Formula; Symmetry; Theory; Result
Sc4C3; Cmmm; r2SCAN+rVV10; "shear modulus 75 GPa; Young's modulus 185 GPa"
Ga5Ir2; C2/c, #15; r2SCAN meta-GGA; "shear modulus 69.4 GPa; Young's modulus 175 GPa; Poisson ratio 0.26; density 10.7 g/cm³; hydrostatic bulk modulus 119 GPa; universal anisotropy index 0.41"
BeGeSr; P63/mmc, #194; DFT (PBEsol); "shear modulus 47 GPa; Young's modulus 110 GPa"
O5PW; C2/c, #15; r2SCAN+U; "shear modulus 60.7 GPa; Young's modulus 146 GPa; Poisson ratio 0.20; density 5.68 g/cm³; hydrostatic bulk modulus 49.1 GPa; universal anisotropy index 5.2"
CuPd5Zn3; P-31m, #162; r2SCAN meta-GGA; "shear modulus 35 GPa; Young's modulus 99 GPa"
AlHf2Ru3; P4/mmm, #123; r2SCAN meta-GGA; "shear modulus 103 GPa; Young's modulus 266 GPa; Poisson ratio 0.29; density 12.1 g/cm³; hydrostatic bulk modulus 212 GPa; universal anisotropy index 0.35"
InSnVF6; P1; r2SCAN+U+rVV10; "shear modulus 12.1 GPa; Young's modulus 31.5 GPa; Poisson ratio 0.30; density 4.69 g/cm³; hydrostatic bulk modulus 22.2 GPa; universal anisotropy index 2.2"
HgMg2Te3; Imm2, #44; r2SCAN meta-GGA; "shear modulus 14 GPa; Young's modulus 36 GPa"
orthorhombic silicon disulfide; -; r2SCAN meta-GGA; "shear modulus 6 GPa; Young's modulus 16 GPa"
Ca5Pd2Sb; I4/mcm; r2SCAN meta-GGA; "shear modulus 19.5 GPa; Young's modulus 50.3 GPa; Poisson ratio 0.29; density 3.98 g/cm³; hydrostatic bulk modulus 39.2 GPa; universal anisotropy index 0.47"
Bi2MgIrO6; P21/c; r2SCAN meta-GGA; "shear modulus 59.5 GPa; Young's modulus 150 GPa; Poisson ratio 0.26; density 9.69 g/cm³; hydrostatic bulk modulus 106 GPa; universal anisotropy index 0.19"
VSb; Pnma; r2SCAN meta-GGA; "shear modulus 55.9 GPa; Young's modulus 136 GPa; Poisson ratio 0.22; density 6.95 g/cm³; hydrostatic bulk modulus 79.1 GPa; universal anisotropy index 1.3"
MnS4Se2W2; Pc, #7; r2SCAN+rVV10; "shear modulus 33.3 GPa; Young's modulus 82.0 GPa; Poisson ratio 0.23; density 6.96 g/cm³; hydrostatic bulk modulus 36.9 GPa; universal anisotropy index 5.7"
Mn4Ta5Ti; P4/mmm, #123; r2SCAN meta-GGA; "shear modulus 111 GPa; Young's modulus 286 GPa; Poisson ratio 0.29; density 13.2 g/cm³; hydrostatic bulk modulus 224 GPa; universal anisotropy index 0.32"
MgPdPtSc; F-43m, #216; r2SCAN meta-GGA; "shear modulus 32.7 GPa; Young's modulus 90.3 GPa; Poisson ratio 0.38; density 9.22 g/cm³; hydrostatic bulk modulus 127 GPa; universal anisotropy index 2.3"
MgCoSn; Pnma; r2SCAN meta-GGA; "shear modulus 44.4 GPa; Young's modulus 110 GPa; Poisson ratio 0.24; density 6.00 g/cm³; hydrostatic bulk modulus 69.5 GPa; universal anisotropy index 0.26"